Calculated properties

Within r2SCAN meta-GGA, U3Ir3Sb4 (space group I-43d) is found to have an energy above the convex hull of 0.0 meV atom⁻¹, an atomization energy per atom of 5.47 eV atom⁻¹, a density of states at the Fermi level of 0.85 per eV per atom, a γ_band of 20.1 mJ/(mol K²), a ρ of 13 g/cm^3 and a formation energy E_f calculated with spin–orbit coupling (SOC) of -0.704 eV atom⁻¹.
Sc3AgC (space group R-3c) was studied in r2SCAN meta-GGA, where its energy above the convex hull equals 0.0 meV atom⁻¹, its atomization energy per atom equals 4.99 eV atom⁻¹, its density of states at the Fermi level equals 0.91 per eV per atom, its γ_band equals 10.80 mJ/(mol K²) and its ρ equals 4.64 g/cm^3.
FeGaTeO6 (space group P-31c) was studied in r2SCAN+U, where its CV at 50 K equals 15.3 J/(mol K), its CV at 100 K equals 53.1 J/(mol K), its CV at 200 K equals 122.4 J/(mol K), its CV at 298 K equals 162.9 J/(mol K), its CV at 600 K equals 205.2 J/(mol K) and its CV at 1000 K equals 216.9 J/(mol K).
VSn2Pt2S10 (space group P-3m1) was studied in PBEsol+DMFT, where its electronic specific heat coefficient equals 53.22 mJ/(mol K²).
Within PBEsol+DMFT, a (100)-oriented surface of Ir5Co4 (space group I4/mmm) (7.8 Å film) (remark: not the ground state) is found to have an electronic specific heat coefficient of 121.23 mJ/(mol K²).
Within r2SCAN meta-GGA, CoPd6Zn (space group P4/mmm) is found to have an energy above the convex hull of 35 meV atom⁻¹, an atomization energy per atom of 4.01 eV atom⁻¹, a density of states at the Fermi level of 0.97 per eV per atom, a γ_band of 18.32 mJ/(mol K²) and a ρ of 11.03 g/cm^3.
Within r2SCAN meta-GGA, Dy2Fe17N3 (space group R-3m) is found to have an energy above the convex hull of 114 meV atom⁻¹, a density of states at the Fermi level of 0.42 per eV per atom, a γ_band of 21.6 mJ/(mol K²), a ρ of 8.00 g/cm^3 and a non-4f contribution to the total magnetic moment of 44.29 μB per formula unit.
Ba2Mg5Zn12 (space group R-3m) was studied in r2SCAN meta-GGA, where its energy above the convex hull equals 77 meV atom⁻¹, its atomization energy per atom equals 1.73 eV atom⁻¹, its density of states at the Fermi level equals 0.33 per eV per atom, its γ_band equals 14.8 mJ/(mol K²) and its ρ equals 5.21 g/cm^3.
Sr3AlP3 (space group Cmce) was studied in r2SCAN+rVV10, where its lattice vibrational entropy at 50 K equals 23.8 J/(mol K), its lattice vibrational entropy at 100 K equals 76.3 J/(mol K), its lattice vibrational entropy at 200 K equals 164.5 J/(mol K), its lattice vibrational entropy at 298 K equals 226.1 J/(mol K), its lattice vibrational entropy at 600 K equals 342.3 J/(mol K) and its lattice vibrational entropy at 1000 K equals 430.5 J/(mol K).
Within PBEsol+DMFT, Heusler TiCo2Ge is found to have an electronic specific heat coefficient of 25.424 mJ/(mol K²).
Within r2SCAN meta-GGA, Cu4HgF12 (space group Immm) is found to have an energy above the convex hull of 3 meV atom⁻¹, an atomization energy per atom of 3.28 eV atom⁻¹, a density of states at the Fermi level of 0.09 per eV per atom, a γ_band of 3.7 mJ/(mol K²), a ρ of 5.18 g/cm^3 and a formation energy E_f calculated with spin–orbit coupling (SOC) of -1.709 eV atom⁻¹.
Within r2SCAN+rVV10, GdFeCl (space group P-3m1) is found to have an energy above the convex hull of 58 meV atom⁻¹, an atomization energy per atom of 4.67 eV atom⁻¹, a density of states at the Fermi level of 0.21 per eV per atom, a γ_band of 1.47 mJ/(mol K²) and a ρ of 6.15 g/cm^3.
Within r2SCAN+rVV10, AgPd3Te6 (space group R3) is found to have an energy above the convex hull of 105 meV atom⁻¹, an atomization energy per atom of 3.36 eV atom⁻¹, a density of states at the Fermi level of 0.49 per eV per atom, a γ_band of 11.5 mJ/(mol K²), a ρ of 7.89 g/cm^3 and a formation energy E_f calculated with spin–orbit coupling (SOC) of -0.208 eV atom⁻¹.
Within PBEsol+DMFT, a (100) film of BaPd2Sb2 (about 7 Å thick) is found to have an electronic specific heat coefficient of 7.150 mJ/(mol K²).
Within r2SCAN meta-GGA, Fe2CoNiN (space group P4/mmm) is found to have an energy above the convex hull of 103 meV atom⁻¹, an atomization energy per atom of 4.76 eV atom⁻¹, a density of states at the Fermi level of 0.53 per eV per atom, a γ_band of 6.20 mJ/(mol K²) and a ρ of 7.65 g/cm^3.
La2SiP4 (space group P21/m) was studied in r2SCAN meta-GGA, where its energy above the convex hull equals 96 meV atom⁻¹, its atomization energy per atom equals 4.77 eV atom⁻¹, its density of states at the Fermi level equals 0.16 per eV per atom, its γ_band equals 2.59 mJ/(mol K²) and its ρ equals 4.43 g/cm^3.
Ni2Ir4GaAl (space group P4/mmm) was studied in PBEsol+DMFT, where its electronic specific heat coefficient equals 31.128 mJ/(mol K²).
Ti4Nb3Rh (space group Pmmm) was studied in r2SCAN meta-GGA, where its energy above the convex hull equals 79 meV atom⁻¹, its atomization energy per atom equals 5.61 eV atom⁻¹, its density of states at the Fermi level equals 1.32 per eV per atom, its γ_band equals 24.88 mJ/(mol K²) and its ρ equals 7.16 g/cm^3.
Sr3Ag7Zn2 (space group R-3m) was studied in r2SCAN meta-GGA, where its energy above the convex hull equals 44 meV atom⁻¹, its atomization energy per atom equals 2.58 eV atom⁻¹, its density of states at the Fermi level equals 0.54 per eV per atom, its γ_band equals 15.2 mJ/(mol K²) and its ρ equals 7.19 g/cm^3.
Within r2SCAN meta-GGA, ScHf2Ir9 (space group P4/mmm) is found to have an energy above the convex hull of 9 meV atom⁻¹, an atomization energy per atom of 7.52 eV atom⁻¹, a density of states at the Fermi level of 0.91 per eV per atom, a γ_band of 25.6 mJ/(mol K²), a ρ of 19.37 g/cm^3 and a formation energy E_f calculated with spin–orbit coupling (SOC) of -0.773 eV atom⁻¹.
Within PBEsol+DMFT, Ni2Se3 (space group R-3) (-1% biaxial strain in the (0001) plane) is found to have an electronic specific heat coefficient of 8.845 mJ/(mol K²).
Within PBEsol+DMFT, Ba2ZrNbO6 (space group Pmma) (2 + 2 superlattice) is found to have an electronic specific heat coefficient of 5.59 mJ/(mol K²).
Within PBEsol+DMFT, CoPt (space group P-1) is found to have an electronic specific heat coefficient of 35.56 mJ/(mol K²).
Within r2SCAN meta-GGA, YGaSn (space group I41md) is found to have an energy above the convex hull of 190 meV atom⁻¹, an atomization energy per atom of 3.92 eV atom⁻¹, a density of states at the Fermi level of 0.41 per eV per atom, a γ_band of 2.91 mJ/(mol K²), a ρ of 6.34 g/cm^3 and a formation energy E_f calculated with spin–orbit coupling (SOC) of -0.517 eV atom⁻¹.